Simulation summary

F substituting for S in CuHoS₂ (space group Pnma, #62) (Wyckoff position 4c at (0.3, 0.25, 0.26)) was studied in r²SCAN with HSE06 band edges, where its zero-phonon line energy E_ZPL for capture of a hole by the defect with charge -1 equals 2.12 eV, its Franck–Condon shift for hole capture at charge -1 equals 0.68 eV, its avg. phonon energy (h⁺ capture at q = -1) equals 24 meV, its lower-bound Huang-Rhys factor for capture of a hole by the defect with charge -1 equals 28.3, its ΔE_b (classical, nonradiative hole capture, q = -1) equals 0.76 eV and its peak photon energy emitted if hole capture by the -1 charge state is radiative equals 1.44 eV. La₃NiPt₂Sn₂Zn (space group Amm2, #38) was studied in r²SCAN, where its ⟨q_Bader⟩(La) equals 1.49 e, its ⟨q_Bader⟩(Ni) equals -0.67 e, its ⟨q_Bader⟩(Pt) equals -1.54 e, its ⟨q_Bader⟩(Zn) equals -0.15 e and its ⟨q_Bader⟩(Sn) equals -0.28 e. BCFeSc (space group P4/nmm, #129) was studied in MACE-MPA-0 (machine-learned potential) (remark: without LO-TO splitting), where its maximum zone-center phonon frequency (no LO-TO splitting) equals 1017 cm^-1. SbScSe₃ (space group P2₁/m, #11) was studied in r²SCAN+rVV10 with HSE06 band edges, where its Fermi-level limit for hole doping measured upward from the top of the valence band equals -0.56 eV and its E_C − E_F at the n-type dopability limit equals 0.58 eV. Within r²SCAN, ordered AgGa₀.₅Al₀.₅O₂ (space group P2/c, #13) is found to have a heat of formation of -1.8 eV atom⁻¹. Within SevenNet-0 (machine-learned potential), TiRuCoGa (space group F-43m) is found to have a compression modulus of 203 GPa. Within r²SCAN+rVV10, Br₄OReTl (space group C2/m, #12) is found to have a heat of formation of -0.9 eV atom⁻¹. Within r²SCAN+rVV10, Ba5Sb2AsO (space group Cmc21) is found to have a calculated electronic band gap of 0.4 eV. Within r²SCAN, ScMg4Pt5 (space group P4/mmm) is found to have an interband contribution to ε_2 at 3 eV of 7.5 and an interband contribution to ε_2 at 5 eV of 7.5. Within r²SCAN, AuBa₂In₂ (space group Amm2, #38) is found to have a number of 5p electrons per barium atom in filled states of 6.0, a barycentre of the filled part of the Ba 5p band referenced to the Fermi energy of -13.92 eV, a number of 5d electrons per gold atom in filled states of 9.8, a barycentre of the filled part of the Au 5d band referenced to the Fermi energy of -4.41 eV, a number of 5s electrons per indium atom in filled states of 1.6 and a barycentre of the filled part of the In 5s band referenced to the Fermi energy of -5.10 eV. K₃NaO₆Pu₂ (space group C2/c, #15) was studied in r²SCAN+U, where its absolute value of the spin moment μ_S at the Pu site (SOC included) equals 3.45 μB and its total spin magnetic moment with spin-orbit coupling equals 7.71 μB per formula unit. Hf2VAu (space group P4/mmm) was studied in r²SCAN, where its room-temperature resistivity equals 40 μΩ·cm. Within r²SCAN+rVV10, RbNa2AcBr6 (space group R3) is found to have an energy above hull (E_hull) of 74 meV/atom, a cohesive energy of the solid of 3.60 eV atom⁻¹, a density ρ of 4.00 g/cm3 and a formation energy per atom including spin-orbit coupling of -2.011 eV atom⁻¹. B₃Ni₄ (space group Pnma, #62) was studied in r²SCAN, where its compression modulus equals 277 GPa. Within r²SCAN+rVV10, CaCl₃Cs₂F (space group Immm, #71) is found to have a calculated E_g^dir of 6.02 eV. Within r²SCAN+rVV10, orthorhombic La₃TaO₇(100)/eulytite-type Bi₄Ge₃O₁₂(100) is found to have a W_sep of 1.24 J/m², a shortest film–substrate distance of 1.70 Å and an interface dipole Δ of -2.52 eV.